Lu2Au2Sn [P4_2/mnm, #136], (100) surface plane, film thickness 11.6 Å; HISS; calculated band gap 0.0 eV
ZrBr2 [P-1, #2]; DFT-HSE06; calculated band gap 1.1 eV
Rb4Au2O [C2/m, #12], (010) surface plane, film thickness 4.3 Å; HISS+SOC; calculated band gap 2.2 eV
AgIrZn2 [I-4m2]; DFT-HSE06; calculated band gap 0.0 eV